First-principles data

TaWPd<sub>6</sub> [No. 25]
functional: r2SCAN meta-GGA
volume of the conventional unit cell (Z = 1): 120.0 Å³

InGeS [R-3m]
functional: r²SCAN+rVV10
volume of the conventional unit cell (hexagonal axes): 455.0 Å³
number of formula units Z: 6
volume per atom: 25.28 Å³

Bi<sub>12</sub>GeO<sub>20</sub> [No. 197]
functional: B3LYP
volume of the conventional unit cell: 1124 Å³
number of atoms in the cell: 66
volume per atom: 17.03 Å³

MnFe5B3 [Amm2]
functional: r2SCAN meta-GGA
volume of the conventional unit cell (Z = 2): 169.9 Å³

Ba<sub>3</sub>Gd<sub>2</sub>WO<sub>9</sub> [No. 164]
functional: r²SCAN+U
volume of the conventional unit cell: 239.7 Å³
number of formula units Z: 1

SrCaAg4Ge2S8 [P222]
functional: r2SCAN meta-GGA
volume of the conventional unit cell: 354.7 Å³
number of formula units Z: 1

Ta<sub>6</sub>Ag<sub>3</sub>Au [No. 38]
functional: PET-OMat-S (machine-learned potential)
volume of the conventional unit cell (20 atoms): 357.5 Å³
volume per atom: 17.88 Å³

C3H3S2Br [Cmcm]
functional: r²SCAN+D4
volume of the conventional unit cell: 576.0 Å³
number of formula units Z: 4

VO<sub>2</sub>F [No. 144]
functional: r2SCAN meta-GGA
volume of the conventional unit cell (24 atoms): 293.5 Å³

Y<sub>3</sub>Rh<sub>2</sub>In [No. 123]
functional: DFT (PBEsol)
volume of the conventional unit cell: 129.4 Å³
number of formula units Z: 1
volume per atom: 21.56 Å³

Na<sub>2</sub>UTiO<sub>6</sub> [No. 146]
functional: r2SCAN meta-GGA
volume of the conventional unit cell (hexagonal axes): 401.1 Å³
number of atoms in the cell: 30
volume per atom: 13.37 Å³

Sn<sub>5</sub>C [No. 156]
functional: vdW-DF2
volume of the conventional unit cell (Z = 1): 198.1 Å³

Sr<sub>3</sub>V<sub>4</sub>O<sub>12</sub> [No. 123]
functional: r2SCAN meta-GGA
volume of the conventional unit cell: 220.2 Å³
number of formula units Z: 1

AgMg<sub>2</sub>WO<sub>6</sub> [No. 1]
functional: r2SCAN meta-GGA
volume of the conventional unit cell (Z = 1): 113.7 Å³

KInTe [No. 194]
functional: r2SCAN meta-GGA
volume of the conventional unit cell: 209.0 Å³
number of atoms in the cell: 6
volume per atom: 34.84 Å³

NaAu<sub>4</sub>Sb<sub>2</sub> [No. 166]
functional: DFT (PBE)
volume of the conventional unit cell (hexagonal axes): 491.9 Å³
number of formula units Z: 3

Hg3S2O7 [P1]
functional: rev-vdW-DF2
volume of the conventional unit cell: 218.0 Å³
number of formula units Z: 1

Pd<sub>3</sub>Te<sub>2</sub> [No. 63]
functional: r2SCAN meta-GGA
volume of the conventional unit cell (20 atoms): 396.6 Å³
volume per atom: 19.83 Å³

TaV<sub>5</sub> [No. 10]
functional: PBEsol+SOC
volume of the conventional unit cell (6 atoms): 82.66 Å³

Cd2V2O7 [C2/m]
functional: CHGNet 0.3.0 (machine-learned potential)
volume of the conventional unit cell: 327.8 Å³
number of atoms in the cell: 22
volume per atom: 14.90 Å³

SbXeBr<sub>3</sub> [No. 199]
functional: r²SCAN+rVV10
volume of the conventional unit cell: 1590 Å³
number of formula units Z: 8

RuNiGe<sub>2</sub> [No. 123]
functional: SevenNet-0 (machine-learned potential)
volume of the conventional unit cell: 55.59 Å³
number of formula units Z: 1
volume per atom: 13.90 Å³

ZrTaSe [No. 129]
functional: r²SCAN+rVV10
volume of the conventional unit cell (6 atoms): 120.3 Å³

In<sub>3</sub>C<sub>2</sub> [No. 2]
functional: r2SCAN meta-GGA
volume of the conventional unit cell (Z = 16): 1631 Å³

TiNb<sub>2</sub>C<sub>2</sub> [No. 71]
functional: optB86b-vdW
volume of the conventional unit cell: 129.0 Å³
number of atoms in the cell: 10

Heusler Ni<sub>2</sub>TiGa [No. 225]
functional: BEEF-vdW
volume of the conventional unit cell (Z = 4): 207.4 Å³

HfFeGe [P4/nmm]
functional: r2SCAN meta-GGA
volume of the conventional unit cell (Z = 2): 95.64 Å³

Ba<sub>2</sub>BiTaO<sub>6</sub> [No. 12]
functional: PET-OMAD-S (machine-learned potential)
volume of the conventional unit cell (20 atoms): 311.3 Å³
volume per atom: 15.57 Å³

Tl<sub>2</sub>Ga<sub>2</sub>Se<sub>3</sub>S [No. 41]
functional: r2SCAN meta-GGA
volume of the conventional unit cell: 855.7 Å³
number of formula units Z: 4

CdPtF6 [R-3]
functional: r2SCAN meta-GGA
volume of the conventional unit cell (hexagonal axes, 24 atoms): 331.2 Å³
volume per atom: 13.80 Å³

Ni<sub>2</sub>AuZn [No. 119]
functional: DFT (PBEsol)
volume of the conventional unit cell: 101.1 Å³
number of atoms in the cell: 8

Al [Fm-3m]
functional: DFT-LDA
volume of the conventional unit cell (4 atoms): 63.55 Å³
volume per atom: 15.89 Å³